Computed values

| crystal | symmetry | case | method | remark | result |
|---|---|---|---|---|---|
| YIn(PO4)2 | I-4m2 | holes | r2SCAN + spin-orbit coupling | - | Seebeck coefficient at 600 K (doping 1e+18 per cm³) 784 μV/K; Seebeck coefficient at 600 K (doping 1e+19 per cm³) 586 μV/K; Seebeck coefficient at 600 K (doping 1e+20 per cm³) 390 μV/K; Seebeck coefficient at 600 K (doping 1e+21 per cm³) 208 μV/K |
| triclinic NbLiCs₂S₄ | #2 | positive charge carriers (holes) | r2SCAN + spin-orbit coupling | - | Seebeck coefficient at 600 K (doping 1e+18 per cm³) 756 μV/K; Seebeck coefficient at 600 K (doping 1e+19 per cm³) 558 μV/K; Seebeck coefficient at 600 K (doping 1e+20 per cm³) 360 μV/K; Seebeck coefficient at 600 K (doping 1e+21 per cm³) 168 μV/K |
| orthorhombic SiO₂ | #20 | negative charge carriers (e⁻) | HSE06 + spin-orbit coupling | - | Seebeck coefficient at 600 K (doping 1e+18 per cm³) -506 μV/K; Seebeck coefficient at 600 K (doping 1e+19 per cm³) -310 μV/K; Seebeck coefficient at 600 K (doping 1e+20 per cm³) -132 μV/K |
| tetragonal K₃SeO₄F | #140 | positive charge carriers (holes) | HSE06 + spin-orbit coupling | - | Seebeck coefficient at 600 K (doping 1e+18 per cm³) 821 μV/K; Seebeck coefficient at 600 K (doping 1e+19 per cm³) 622 μV/K; Seebeck coefficient at 600 K (doping 1e+20 per cm³) 424 μV/K; Seebeck coefficient at 600 K (doping 1e+21 per cm³) 225 μV/K |
| tetragonal Bi₄Ba₈OF₂ | #139 | positive charge carriers (holes) | HSE06 + spin-orbit coupling | - | Seebeck coefficient at 600 K (doping 1e+18 per cm³) 318 μV/K; Seebeck coefficient at 600 K (doping 1e+19 per cm³) 248 μV/K; Seebeck coefficient at 600 K (doping 1e+20 per cm³) 90 μV/K |
| monoclinic Hf₃O₃N₂ | #8 | negative charge carriers (e⁻) | r2SCAN + spin-orbit coupling | - | Seebeck coefficient at 600 K (doping 1e+18 per cm³) -660 μV/K; Seebeck coefficient at 600 K (doping 1e+19 per cm³) -461 μV/K; Seebeck coefficient at 600 K (doping 1e+20 per cm³) -264 μV/K; Seebeck coefficient at 600 K (doping 1e+21 per cm³) -83 μV/K |
| YAgMgTe3 | P21/m | electrons | HSE06 + spin-orbit coupling | - | Seebeck coefficient at 600 K (doping 1e+18 per cm³) -487 μV/K; Seebeck coefficient at 600 K (doping 1e+19 per cm³) -291 μV/K; Seebeck coefficient at 600 K (doping 1e+20 per cm³) -114 μV/K |
| C6H4N10S2Zn | C2/c | electrons | r2SCAN + spin-orbit coupling | The undoped crystal's own electrons and holes change the coefficient by 10 μV/K or more up to 10¹⁸ per cm³ at 900 K, and the second set's often at heavier doping and lower temperature too. Those values hang on the gap, and on giving electrons and holes the same relaxation time. r2SCAN usually makes a gap too narrow. HSE06 gives these bands a gap of 2.39 eV | Seebeck coefficient at 600 K (doping 1e+18 per cm³) -701 μV/K; Seebeck coefficient at 600 K (doping 1e+19 per cm³) -503 μV/K; Seebeck coefficient at 600 K (doping 1e+20 per cm³) -305 μV/K; Seebeck coefficient at 600 K (doping 1e+21 per cm³) -110 μV/K |